First-principles data

Calculations on γ-CsSnBr3 with LDA yield a unit cell volume of 673.2 Å³ and a number of atoms in the cell of 20.